First-principles data

Task: estimate the EAM (force field) result for TaPd6Al in P4/mmm.
Answer: cell volume per atom 15 Å³ per atom

Q: What does r²SCAN with HSE06 band edges give for Pd on the Ca site in Ba$_{2}$CaPd$_{3}$O$_{6}$ in Fmmm?
A: The number of unpaired electrons (q = +1) is 1, the number of unpaired electrons (q = 0) is 2, the number of unpaired electrons (q = -1) is 1 and the number of unpaired electrons (q = -2) is 0.00.

Q: What does r2SCAN give for α-quartz-type beryllium fluoride?
A: The constant-volume specific heat (Cv, 298 K) is 1.05 J/g·K.

Task: estimate the MACE-MPA-0 (machine-learned potential) result for Cu$_{2}$GaAlS$_{4}$ in P1.
Answer: enthalpy of formation -0.7 eV per atom

Q: What does r2SCAN give for Fe$_{2}$CoPd$_{9}$ in P4/mmm?
A: The bulk modulus B is 184 GPa.

Task: estimate the r²SCAN with HSE06 band edges result for N on the Ga site in InGaN$_{2}$ in Pmc2$_{1}$ (atomic chemical potentials pinned by the products of host decomposition).
Answer: E$_{f}$(q = +1, E$_{F}$ = E$_{VBM}$) 5.10 eV and E$_{f}$(q = 0, E$_{F}$ = E$_{VBM}$) 6.28 eV

Task: estimate the r2SCAN result for Sr$_{3}$Ca$_{2}$Pd$_{2}$ in C2/m.
Answer: enthalpy of formation -0.4 eV per atom

Q: What does r2SCAN give for BaNiCuGa in R3m?
A: The interband part of Im ε(ω) at a photon energy of 3 eV is 5.5 and the interband part of Im ε(ω) at a photon energy of 5 eV is 4.3.

Q: What does r2SCAN give for LaMnOSe$_{2}$ in C2/m (T = 300 K) (remark: metallic, and in good metals electrons carry most of the heat; the lattice part leaves out scattering by electrons, so may be too high)?
A: The κ$_{L}$,a is 3.3 W/m-K, the κ$_{L}$,b is 3.9 W/m-K and the lattice thermal conductivity κ$_{l}$ in the c direction is 2.5 W/m-K.

Q: What does optB88-vdW give for 3R-Lu$_{2}$CCl$_{2}$ (under 4.5 GPa)?
A: The calculated min. direct gap is 0.942 eV.

Q: What does r²SCAN+rVV10 give for UBa3TlS6 in R-3c, #167?
A: The convex hull distance ΔE$_{hull}$ is 0.0 meV/atom, the cohesive energy E$_{c}$ is 5.03 eV per atom, the volumetric mass density is 5.43 g/cc and the heat of formation with spin-orbit effects included is -1.985 eV per atom.

Q: What does r²SCAN+rVV10 give for LaCo4Sn3Sb9 in R3?
A: The max. principal κ$_{L}$ (300 K, BTE, r2SCAN) is 4.47 W/m-K.

Task: estimate the r²SCAN+U result for dysprosium manganite (DyMnO$_{3}$) in P6$_{3}$cm.
Answer: VB effective density of states at 300 K 3.4e+20 cm^-3, energy separation to the next valence band of the same spin 0.00 eV and magnitude of the VBM offset between spin channels 0.45 eV

Task: estimate the r2SCAN result for CaNiPdAl$_{5}$ in Imm2.
Answer: bulk modulus B 89 GPa

Q: What does r2SCAN give for RuCuAl4 in R-3m?
A: The N(E) within ~0.2 eV of E$_{F}$ is 0.354 states/eV per atom, the direction-averaged ω$_{p}$ is 5.826 eV, the intraband plasma frequency ω$_{p}$ (E ∥ ab) is 6.562 eV, the c-axis Drude plasma frequency is 3.960 eV, the bulk resistivity × MFP, directional mean is 11.98 10⁻¹⁶ Ω m² and the bulk resistivity × MFP, basal plane is 9.739 10⁻¹⁶ Ω m².

Q: What does PBEsol give for MgAg$_{2}$HfTe$_{4}$ in I$\bar{4}$2m?
A: The cell volume per atom is 32 Å³ per atom.

Q: What does r²SCAN's bands fitted to HSE06's (without spin-orbit coupling) give for Bi$_{2}$Te$_{2}$Se in R$\bar{3}$m (temperature: 600, bands: hse06, carriers: electrons, doping: 19)?
A: The electronic gap of the bands employed (HSE06 hybrid functional) is 0.38 eV.

Task: estimate the r2SCAN result for AgAu$_{2}$In in P4/mmm.
Answer: lowest zone-center optical phonon frequency (negative if imaginary) 21.54 cm-1

Q: What does r²SCAN + SOC give for mobile holes (h⁺) in CdSbS$_{2}$Br in C2/m?
A: The maximum PF/τ at 300 K is 14 ×10¹⁰ W/(m K² s), the maximum PF/τ at 600 K is 25 ×10¹⁰ W/(m K² s) and the maximum PF/τ at 900 K is 35 ×10¹⁰ W/(m K² s).

Task: estimate the r2SCAN result for Hf3O3N2 in Cm.
Answer: largest linear electro-optic coefficient 2.56 pm/V, largest product of the cubed refractive index and the Pockels coefficient 29.5 pm/V and largest n³r divided by the dielectric constant along the field 2.04 pm/V

Task: estimate the r2SCAN result for CaMg$_{6}$ZnO$_{8}$ in P4/mmm (T = 600 K).
Answer: κ$_{L}$ along a in a single 100 nm grain 3.8 W/m-K, intragranular κ$_{lat}$ along the b axis (grain size 100 nm) 3.8 W/m-K and lattice thermal conductivity along the c axis within a single 100 nm grain 3.0 W/m-K

Q: What does HSE06 + SOC give for mobile holes (h⁺) in α-rhombohedral boron?
A: The maximum PF/τ at 300 K is 4.6 ×10¹⁰ W/(m K² s), the maximum PF/τ at 600 K is 15 ×10¹⁰ W/(m K² s) and the maximum PF/τ at 900 K is 30 ×10¹⁰ W/(m K² s).

Task: estimate the HSE06 result for a (001) film of La2SnO (about 9 Å thick (on the ordered crystal's own axes)) (remark: doubtful).
Answer: electron work function 3.3 eV

Q: What does r²SCAN+U and HSE06 give for NiS$_{3}$O$_{9}$ in Cc?
A: The maximum e$_{31}$,f of a clamped film is 0.20 C/m² and the maximum energy harvesting figure of merit is 0.9 GPa.

Task: estimate the r2SCAN result for the 119Sn Mössbauer effect in Sc$_{3}$Ru$_{3}$Sn$_{2}$Si in P$\bar{6}$2m.
Answer: Sn Mössbauer shift δ (w.r.t. CaSnO$_{3}$ or SnO$_{2}$) 1.75 mm/s, tin quadrupole splitting Δ -0.80 mm/s, principal EFG component V$_{zz}$ at the Sn site 9.66 ×10²¹ V/m² and Sn-site field-gradient asymmetry parameter 0.00

Task: estimate the HSE06 result for Cu$_{2}$Si in P$\bar{6}$2m.
Answer: enthalpy of formation 0.0 eV per atom

Task: estimate the r²SCAN+rVV10 result for Fm-3m Cu(110) on Cmcm CaSO4(001), fit 3.
Answer: minimum interfacial distance 2.06 angstrom and dipole potential step across the interface 0.654 eV

Q: What does r2SCAN give for the (10$\bar{1}$0) Sc$_{7}$Cl$_{12}$ surface in R3 (outermost layer Cl, subsurface Cl, Cl (out of ScCl), Sc, Cl, Sc, Cl, Cl, Sc and Sc, from the bulk band edges)?
A: The CBM depth below vacuum is 3.7 eV.

Q: What does r²SCAN+U give for FeCrO$_{3}$ in R$\bar{3}$ (T = 600 K)?
A: The third-order force as a percentage of the second-order force for classical thermal displacements is 19, the percentage contribution of four-phonon processes to the scattering of heat-carrying phonons is 9 and the percent of lattice heat conduction due to interband phonon tunneling is 7.

Q: What does r²SCAN with HSE06 band edges give for a Ga monovacancy in ScGa$_{7}$N$_{8}$ in Cm (4b site (0.34, 0.25, 0.17), under growth conditions most favorable to the defect) (remark: further charges may be stable)?
A: The E$_{f}$(q = -3, E$_{F}$ = E$_{VBM}$) is 13.12 eV.

Task: estimate the HSE06 result for ScAu2Ga in Fm-3m.
Answer: N(E) within ~0.2 eV of E$_{F}$ 0.341 states/eV per atom and Fermi-surface average of v$_{F}$ 9.175 10⁵ m/s

Task: estimate the r²SCAN+SOC result for the (010) Ga$_{2}$Al$_{2}$NP$_{3}$ surface in Cm (slab thickness = 9.1 Å).
Answer: surface energy σ 0.8 J/m^2